DFT results

Within r2SCAN+rVV10 shifted to the HSE06 gap, AgBiP₂Se₆ (R3̄) is found to have a calculated onset above band gap of 0.18 eV, an onset of direct absorption at 10 per μm of 2.44 eV, a direct absorption at 589 nm of 0.39 per μm and an efficiency of an ideal solar cell 0.5 μm thick by direct absorption of 17.9 %.

Within r2SCAN+U shifted to the HSE06 gap, rhombohedral lanthanum cobalt manganite is found to have a calculated onset above band gap of 0.58 eV, an onset of direct absorption at 10 per μm of 3.06 eV, a direct absorption at 589 nm of 0.00 per μm and an efficiency of an ideal solar cell 0.5 μm thick by direct absorption of 3.4 %.

Within r2SCAN shifted to the HSE06 gap with spin–orbit coupling, RbPaTe3 (P63/mmc) is found to have a calculated onset above band gap of 0.35 eV, an onset of direct absorption at 10 per μm of 1.37 eV, a direct absorption at 589 nm of 24 per μm and an efficiency of an ideal solar cell 0.5 μm thick by direct absorption of 1.3 %.

Within r2SCAN+rVV10 shifted to the HSE06 gap, NaMgSnCl₆ (P3̄1c) is found to have a calculated onset above band gap of 2.57 eV, an onset of direct absorption at 10 per μm of 4.21 eV, a direct absorption at 589 nm of 0.00 per μm and an efficiency of an ideal solar cell 0.5 μm thick by direct absorption of 0.3 %.